| Crystal | Space group | System | Method | Remark | Result |
|---|---|---|---|---|---|
| orthorhombic PuTcPH₂ | No. 63 | - | r2SCAN | - | formation energy per atom -0.67 eV/atom |
| SrSb3Se6 | P21/m | - | r2SCAN+rVV10 | - | elastic tensor component C11 51.1 GPa; elastic tensor component C12 21.8 GPa; elastic tensor component C13 16.9 GPa; elastic tensor component C22 82.2 GPa; elastic tensor component C23 21.3 GPa; elastic tensor component C33 53.2 GPa |
| tetragonal silver tetraiodocadmate | No. 121 | -1.2% biaxial strain in the (100) plane | vdW-DF-cx | - | lowest zone-centre optic mode frequency (negative when imaginary) 26.64 cm-1 |
| orthorhombic antimony sulfide bromide (SbSBr) | No. 62 | - | r2SCAN with spin–orbit coupling | - | spin-splitting energy ΔE (VB) 0.00 meV; linear spin-splitting coefficient for holes 0.00 eV Å; energy separation of the spin-split conduction bands 0.00 meV; coefficient α of the linear-in-k spin splitting in the conduction band 0.00 eV Å |
| orthorhombic MnTh₂N₃ | No. 71 | - | PBEsol | - | plasma frequency per spin channel 1.3 eV; DOS at EF per spin channel 0.10 per eV per atom; λe-ph (spin-up and spin-down carriers, each) 0.16; λtr (each spin) 0.16 |
| Mg3HgO4 | Cmmm | Li on Mg's site, site 4f at 0.25 0.25 0.5, in equilibrium with the phases into which the crystal would decompose | r2SCAN with HSE06 band edges | further charges may be stable | E_form (EF at midgap) -0.23 eV |
| orthorhombic ThRu₂Si₂ | No. 70 | - | r2SCAN | - | density 8.92 g/cm³; atomisation energy per atom 6.44 eV/atom; density of states at the Fermi level 0.562 per eV per atom |
| AgRuF6 | P-31c | - | r2SCAN | - | cell volume per atom 14.7 Å³ per atom |